Computed values

MS1 predicts that the (110) surface of HfAgCuIn in F-43m (13.8 Å film) (remark: doubtful: the cells may differ in a second way, such as a distortion that only some of them made, so their differences needn't come from the stated change) has a density of states within about 0.2 eV of the Fermi level of 0.416 states/eV per atom.

DFT (PBEsol) gives Hf₂TiW₃C₂ in P3m1 (biaxial ε_∥ = +0.75%, (0001) plane) a density of states within about 0.2 eV of the Fermi level of 0.953 states/eV per atom, an energy relative to the unstrained cell of 1.761 meV/atom and a mean in-plane stress, positive in tension of 2.808 GPa.

DFT (PBEsol) gives Ir₃CuAl₄ in P2/m a density of states within about 0.2 eV of the Fermi level of 0.346 states/eV per atom.

SOGGA predicts that CuNiP in F4̄3m has a density of states within about 0.2 eV of the Fermi level of 0.552 states/eV per atom, a mean Fermi velocity of 6.644 10⁵ m/s, a shear modulus (Hill average) of 63.54 GPa, a Young's modulus (Hill average) of 170.3 GPa, an elastic constant C11 of 248.2 GPa and an elastic constant C12 of 142.5 GPa.

optB86b-vdW gives rock-salt ScS in Fm3̄m a density of states within about 0.2 eV of the Fermi level of 0.530 states/eV per atom and a mean Fermi velocity of 7.258 10⁵ m/s.

hybrid DFT (HSE06) predicts that VCuAl in P4/nmm has a density of states within about 0.2 eV of the Fermi level of 0.327 states/eV per atom.

MS-B86bl predicts that Ge₃SiC in Cm has a density of states within about 0.2 eV of the Fermi level of 0.032 states/eV per atom.

DFT-LDA gives Eu₄SSe₂Te in Cmmm a density of states within about 0.2 eV of the Fermi level of 1.990 states/eV per atom, a spin polarisation near the Fermi level of 93.80 % and a largest spin moment on one atom of 6.729 μB.

AM05 predicts that A15 Nb₃Al in Pm3̄n (at 1.5 GPa) has a density of states within about 0.2 eV of the Fermi level of 1.504 states/eV per atom.

r²SCAN-L predicts that MnAl in Pm-3m (+1% biaxial strain in the (110) plane, other dimensions held) has a density of states within about 0.2 eV of the Fermi level of 1.006 states/eV per atom, a mean Fermi velocity of 2.667 10⁵ m/s, a spin polarisation near the Fermi level of -72.26 %, a largest spin moment on one atom of 2.027 μB, an energy relative to the unstrained cell of -2.147 meV/atom and a mean in-plane stress, positive in tension of 3.175 GPa. Measurements on unstrained MnAl (τ, P4/mmm) find an ordered moment of 1.94 μB (for Mn).

vdW-DF-C09 predicts that a slab cut parallel to the (110) plane of ScNi (about 9 Å thick, with palladium in place of the outermost nickel) has a density of states within about 0.2 eV of the Fermi level of 0.664 states/eV per atom.

optB88-vdW gives HfZrMoRh in P4mm a density of states within about 0.2 eV of the Fermi level of 0.851 states/eV per atom and a mean Fermi velocity of 3.264 10⁵ m/s.

DFT (r2SCAN) gives the (001) surface plane of BaMgAg in Pnma (9.0 Å slab) (remark: doubtful) a density of states within about 0.2 eV of the Fermi level of 0.761 states/eV per atom.

optPBE-vdW predicts that MoAs₂ in C2/m has a density of states within about 0.2 eV of the Fermi level of 0.405 states/eV per atom.

r²SCAN-L predicts that RhCu₂ in Cmcm has a density of states within about 0.2 eV of the Fermi level of 1.101 states/eV per atom.

SCAN+rVV10 gives Hf₃Mn₂Pd in P4/mmm (biaxial ε_∥ = +1%, (110) plane) a density of states within about 0.2 eV of the Fermi level of 0.279 states/eV per atom.

hybrid DFT (HSE06) predicts that CaMgScIn in F4̄3m has a density of states within about 0.2 eV of the Fermi level of 0.463 states/eV per atom, a mean Fermi velocity of 4.408 10⁵ m/s, a shear modulus (Hill average) of 30.57 GPa, a Young's modulus (Hill average) of 75.18 GPa, an elastic constant C11 of 65.81 GPa and an elastic constant C12 of 36.59 GPa.

hybrid DFT (HSE06) predicts that NiAlP in F4̄3m has a density of states within about 0.2 eV of the Fermi level of 0.111 states/eV per atom.

MN12-SX predicts that Sb₃Se₄ in R3̄m (uniaxial strain ε = -3.6% along [112̄0]) has a density of states within about 0.2 eV of the Fermi level of 0.194 states/eV per atom.

DFT-LDA gives the (001) surface of Pt4NiCu4 in I4/mmm (3.7 Å film) a density of states within about 0.2 eV of the Fermi level of 1.236 states/eV per atom, a spin polarisation near the Fermi level of -41.15 % and a largest spin moment on one atom of 0.875 μB.

hybrid DFT (HSE06) gives Pt2GeSi in Fm-3m a density of states within about 0.2 eV of the Fermi level of 0.264 states/eV per atom and a mean Fermi velocity of 11.98 10⁵ m/s.

DFT (r2SCAN) predicts that Zr2InC in R3m has a density of states within about 0.2 eV of the Fermi level of 0.255 states/eV per atom, a mean Fermi velocity of 5.922 10⁵ m/s, a Drude plasma energy (mean over directions) of 3.748 eV, a Drude plasma energy (in the basal plane) of 4.466 eV, a Drude plasma energy (along c) of 1.500 eV and a resistivity times mean free path, ρλ (mean over directions) of 23.17 10⁻¹⁶ Ω m².

DFT-LDA gives Sc₃SbBi₂ in P3̄m1 (using the Y₃SbBi₂ cell parameters) a density of states within about 0.2 eV of the Fermi level of 0.215 states/eV per atom.

r²SCAN+D3(BJ) gives 1T-PdS₂ a density of states within about 0.2 eV of the Fermi level of 0.279 states/eV per atom and a mean Fermi velocity of 3.925 10⁵ m/s.

r²SCAN+SOC predicts that CuAuAg₄ in C2/m has a density of states within about 0.2 eV of the Fermi level of 0.261 states/eV per atom.

r²SCAN+SOC predicts that ZrTa₃Al₂ in Fmm2 has a density of states within about 0.2 eV of the Fermi level of 0.474 states/eV per atom.

WC predicts that TaCoGe in P6₃mc (remark: doubtful: the average over energy may be far from the value at the Fermi level itself, and can even change the other way) has a density of states within about 0.2 eV of the Fermi level of 0.277 states/eV per atom.

HSE12+SOC predicts that MgPt₄ZnSb in P4/mmm has a density of states within about 0.2 eV of the Fermi level of 0.222 states/eV per atom.

rSCAN gives Ti6Al2As in P-62m a density of states within about 0.2 eV of the Fermi level of 0.745 states/eV per atom.

r²SCAN+rVV10 gives PbSiC3 in R3m a density of states within about 0.2 eV of the Fermi level of 0.253 states/eV per atom.

HISS gives the (100) surface plane of La₅NiTe₂ in Pbam (8.1 Å slab) a density of states within about 0.2 eV of the Fermi level of 1.053 states/eV per atom.

DFT (r2SCAN) predicts that the (110) surface of CrIr5 in Amm2 (3.4 Å film) has a density of states within about 0.2 eV of the Fermi level of 1.066 states/eV per atom, a spin polarisation near the Fermi level of 7.49 % and a largest spin moment on one atom of 3.103 μB.